PET-MAD, harmonic, on a structure that the potential relaxed and DFT didn't gives ordered Sn<sub>0.5</sub>Ge<sub>0.5</sub>O<sub>2</sub> (P2/c) a first phononic band gap edge ratio from a machine-learned interatomic potential (upper/lower, 1 when there is no gap) of 1, a ZPE (MLIP) of 77.3 meV per atom and a vibrational entropy at 298 K by a learned potential of 46.5 J/(mol K).
PET-MAD, harmonic, on a structure that the potential relaxed and DFT didn't predicts that NiCu<sub>4</sub>P<sub>2</sub> (Cmcm) has a first phononic band gap edge ratio from a machine-learned interatomic potential (upper/lower, 1 when there is no gap) of 1.05, a ZPE (MLIP) of 35.0 meV per atom and a vibrational entropy at 298 K by a learned potential of 220.5 J/(mol K).